formula  symmetry  functional  result
tetragonal magnesium fluoride  -  hybrid DFT (HSE06)  unit cell volume 65.80 Å³; number of atoms in the cell 6
Hf3Nb2Al3  P6_3/mcm  PET-OMAD-S (machine-learned potential)  unit-cell volume (16 atoms) 295.3 Å³
Ga2Al2As3Bi  Cm  PET-MAD-S 1.6 (machine-learned potential)  volume of the unit cell 400.6 Å³; number of formula units Z 2
sphalerite-type cadmium telluride  -  DFT (LDA)  unit cell volume 264.9 Å³; number of formula units Z 4
Ta4AlB  P4/mcc  DFT (r2SCAN)  cell volume V (Z = 2) 183.7 Å³; volume per atom 15.31 Å³
PdCd2Zn  Pmm2  revPBE  unit cell volume (Z = 1) 73.38 Å³
AlIn3N4  Pm-3m  DFT-PBE  volume of the unit cell 96.62 Å³; number of formula units Z 1; volume per atom 12.08 Å³
BaSrSnTiO6  Pmmm  SevenNet-0 (machine-learned potential)  unit cell volume (10 atoms) 134.9 Å³; volume per atom 13.49 Å³
NdPdScSe3  P21/m  DFT (r2SCAN)  conventional cell volume (12 atoms) 266.0 Å³; volume per atom 22.17 Å³
Ga2Al3BAs6  Cm  DFT-PBEsol  volume of the conventional unit cell 511.8 Å³; number of formula units Z 2
RuCo2  C2/m  DFT-PBE  cell volume 142.8 Å³; number of formula units Z 4
Fe2PdBr8  C2/m  r2SCAN+U+rVV10  unit cell volume (Z = 2) 675.0 Å³; volume per atom 30.68 Å³